| formula | symmetry | theory | result |
|---|---|---|---|
| orthorhombic Mn2FeGa3 | Cmce | DFT (r2SCAN) | formation energy relative to the convex hull 6 meV atom⁻¹; E_coh 3.47 eV/atom; electronic density of states at the Fermi level N(E_F) 0.28 per eV per atom; bare electronic specific heat coefficient γ 3.90 mJ/(mol K²); calculated density 7.58 g/cm3 |
| Li3Ce3TiS8 | R-3m | DFT (r2SCAN) | formation energy relative to the convex hull 61 meV atom⁻¹; E_coh 4.92 eV/atom; electronic density of states at the Fermi level N(E_F) 0.39 per eV per atom; bare electronic specific heat coefficient γ 13.8 mJ/(mol K²); calculated density 3.66 g/cm3 |
| cubic LaPd4Au | F-43m | DFT (r2SCAN) | formation energy relative to the convex hull 28 meV atom⁻¹; E_coh 4.58 eV/atom; electronic density of states at the Fermi level N(E_F) 0.53 per eV per atom; bare electronic specific heat coefficient γ 7.56 mJ/(mol K²); calculated density 11.52 g/cm3; heat of formation with spin-orbit effects included -0.609 eV/atom |
| MgTiIrPt | F-43m | DFT (r2SCAN) | formation energy relative to the convex hull 94 meV atom⁻¹; E_coh 5.64 eV/atom; electronic density of states at the Fermi level N(E_F) 0.64 per eV per atom; bare electronic specific heat coefficient γ 6.00 mJ/(mol K²); calculated density 12.63 g/cm3; heat of formation with spin-orbit effects included -0.822 eV/atom |
| orthorhombic Y2PtAg | Amm2 | DFT (r2SCAN) | formation energy relative to the convex hull 24 meV atom⁻¹; E_coh 5.02 eV/atom; electronic density of states at the Fermi level N(E_F) 0.56 per eV per atom; bare electronic specific heat coefficient γ 5.28 mJ/(mol K²); calculated density 8.59 g/cm3; heat of formation with spin-orbit effects included -0.815 eV/atom |
| La4Pd2Sn5 | C2/m | DFT (r2SCAN) | formation energy relative to the convex hull 0.0 meV atom⁻¹; E_coh 4.58 eV/atom; electronic density of states at the Fermi level N(E_F) 0.50 per eV per atom; bare electronic specific heat coefficient γ 13.0 mJ/(mol K²); calculated density 7.47 g/cm3; heat of formation with spin-orbit effects included -0.924 eV/atom |
| tetragonal LaMgIn6 | P4/mmm | DFT (r2SCAN) | formation energy relative to the convex hull 60 meV atom⁻¹; E_coh 2.79 eV/atom; electronic density of states at the Fermi level N(E_F) 0.59 per eV per atom; bare electronic specific heat coefficient γ 11.20 mJ/(mol K²); calculated density 6.84 g/cm3 |
| eta-carbide Mo4Ni2C | - | DFT (r2SCAN) | formation energy relative to the convex hull 0.0 meV atom⁻¹; E_coh 5.73 eV/atom; electronic density of states at the Fermi level N(E_F) 0.66 per eV per atom; bare electronic specific heat coefficient γ 10.92 mJ/(mol K²); calculated density 9.61 g/cm3 |
| hexagonal LaAgPb | P63mc | DFT (r2SCAN) | formation energy relative to the convex hull 0.0 meV atom⁻¹; E_coh 3.82 eV/atom; electronic density of states at the Fermi level N(E_F) 0.07 per eV per atom; bare electronic specific heat coefficient γ 0.54 mJ/(mol K²); calculated density 9.10 g/cm3; heat of formation with spin-orbit effects included -0.632 eV/atom |
| triclinic Eu2Cu(SO4)2(TeO3)2 | P-1 | DFT (r2SCAN) | formation energy relative to the convex hull 0.0 meV atom⁻¹; E_coh 4.60 eV/atom; electronic density of states at the Fermi level N(E_F) 0.34 per eV per atom; bare electronic specific heat coefficient γ 16.6 mJ/(mol K²); calculated density 5.23 g/cm3; heat of formation with spin-orbit effects included -1.818 eV/atom |
| Y8Ni2Ru | C2/m | DFT (r2SCAN) | formation energy relative to the convex hull 59 meV atom⁻¹; E_coh 4.61 eV/atom; electronic density of states at the Fermi level N(E_F) 0.93 per eV per atom; bare electronic specific heat coefficient γ 24.0 mJ/(mol K²); calculated density 5.61 g/cm3 |
| hexagonal TiPtP | P-62m | DFT (r2SCAN) | formation energy relative to the convex hull 82 meV atom⁻¹; E_coh 5.59 eV/atom; electronic density of states at the Fermi level N(E_F) 0.66 per eV per atom; bare electronic specific heat coefficient γ 4.65 mJ/(mol K²); calculated density 10.42 g/cm3; heat of formation with spin-orbit effects included -0.994 eV/atom |
| trigonal BaAg2F6 | P-31m | DFT (r2SCAN) | formation energy relative to the convex hull 109 meV atom⁻¹; E_coh 3.63 eV/atom; electronic density of states at the Fermi level N(E_F) 0.17 per eV per atom; bare electronic specific heat coefficient γ 3.51 mJ/(mol K²); calculated density 4.84 g/cm3 |
| tetragonal CaNi4In6 | I-42m | DFT (r2SCAN) | formation energy relative to the convex hull 20 meV atom⁻¹; E_coh 3.49 eV/atom; electronic density of states at the Fermi level N(E_F) 0.50 per eV per atom; bare electronic specific heat coefficient γ 12.9 mJ/(mol K²); calculated density 7.57 g/cm3 |
| monoclinic Sr6Sb2AsSe | P21/c | r²SCAN+rVV10 | formation energy relative to the convex hull 112 meV atom⁻¹; E_coh 3.68 eV/atom; electronic density of states at the Fermi level N(E_F) 0.20 per eV per atom; bare electronic specific heat coefficient γ 4.8 mJ/(mol K²); calculated density 4.17 g/cm3; heat of formation with spin-orbit effects included -1.383 eV/atom |
| hexagonal Y3Ir2CuAl3 | P-62m | DFT (r2SCAN) | formation energy relative to the convex hull 62 meV atom⁻¹; E_coh 5.38 eV/atom; electronic density of states at the Fermi level N(E_F) 0.47 per eV per atom; bare electronic specific heat coefficient γ 9.90 mJ/(mol K²); calculated density 7.79 g/cm3; heat of formation with spin-orbit effects included -0.780 eV/atom |